Calculated properties

AgMg2Sc [I4/mmm]; r2SCAN; spectral extent of optical hyperbolicity 0.00 eV; mean imaginary part of the interband dielectric function from 800 to 2500 nm 41
AgIn2La [I4/mmm]; r2SCAN; spectral extent of optical hyperbolicity 0.00 eV; mean imaginary part of the interband dielectric function from 800 to 2500 nm 49
CaLaPd4Si4 [P4/mmm]; r2SCAN; spectral extent of optical hyperbolicity 0.00 eV; mean imaginary part of the interband dielectric function from 800 to 2500 nm 32
GaMg2Rh [P6_3/mmc]; r2SCAN; spectral extent of optical hyperbolicity 0.09 eV; mean imaginary part of the interband dielectric function from 800 to 2500 nm 20